| Formula | Symmetry | Functional | Result |
|---|---|---|---|
| Cu₅S₄ | #121 | r²SCAN | formation energy per atom -0.3 eV/atom |
| SrV2TeO8 | C2/m | r²SCAN | electron effective mass for density of states calculations 1.5 m_e; Nc at room temperature 4.6e+19 cm^-3; energy separation to the next conduction band 0.40 eV; effective mass of a hole (m*h) 3.4 m_e; hole DOS effective mass 4.0 m_e; Nv at room temperature 2e+20 cm^-3 |